Calculated properties

orthorhombic Ca2ZnSb2 in Ibam, No. 72; r2SCAN+rVV10; rms atomic displacement of calcium per Cartesian direction at 0 K 0.057 Å; rms atomic displacement of zinc per Cartesian direction at 0 K 0.048 Å; rms atomic displacement of antimony per Cartesian direction at 0 K 0.041 Å
orthorhombic Li2AgSiF8 in Cmmm, No. 65; r2SCAN meta-GGA; electric field gradient (EFG) Vzz at lithium nuclei -0.039 ×10²¹ V/m²; asymmetry parameter of the electric field gradient at Li 0.17; absolute value of the nuclear quadrupole coupling constant of lithium 0.038 MHz; Li NQR frequency ν_NQR (highest line) 0.019 MHz; electric field gradient (EFG) Vzz at silver nuclei 11.1 ×10²¹ V/m²; asymmetry parameter of the electric field gradient at Ag 0.44
orthorhombic PrPd2Al in Pnma, No. 62, (001) surface; RPA, on RPBE's structures; hydrogen adsorption energy in the random phase approximation -0.41 eV
La4CuIn3 in P4/mmm; r2SCAN meta-GGA; logarithmic volume derivative of the magnetic moment 3.92; K 49.9 GPa
triclinic Tl2InTiBr6 in P-1, No. 2; r2SCAN+U+rVV10 shifted to the HSE06 gap; n∞ 2.19; optical permittivity ε_opt 4.80; n(589 nm) 2.38; double refraction at long wavelengths 0.062; double refraction for 589 nm light 0.082; threshold energy for direct absorption of 1 per micrometer 2.35 eV
trigonal HfV5C3N3 in P3m1, No. 156; MACE-MPA-0 (machine-learned potential); lowest ω_opt(Γ) (< 0 if imaginary) 69.78 cm⁻¹
hexagonal TiCoGe in P6_3/mmc, No. 194; DFT-LDA; formation energy from the elements -0.66 eV atom⁻¹
half-Heusler ScRhTe; r2SCAN meta-GGA (remark: signs depend on the cell's orientation); electronic part of the linear electro-optic coefficient r41 7.71 pm/V
rhombohedral Mn2HfSnO6 in R3, No. 146; HSE06 hybrid DFT; maximum absolute site-projected moment within Mn spheres 4.19 μ_B
cubic yttrium zirconate in Fd-3m, No. 227; r2SCAN meta-GGA; nearest-neighbour Zr–O distance 2.08 Å; nearest-neighbour Y–O distance 2.27 Å
tetragonal ErCu2Si2 in I4/mmm, No. 139; r2SCAN meta-GGA; elastic stiffness constant C11 227 GPa; elastic stiffness constant C12 62.1 GPa; elastic stiffness constant C13 89.0 GPa; elastic stiffness constant C33 226 GPa; elastic stiffness constant C44 96.2 GPa; elastic stiffness constant C66 68.8 GPa
rhombohedral RbNa2SbBr6 in R3, No. 146; r2SCAN+rVV10; formation energy from the elements -1.36 eV atom⁻¹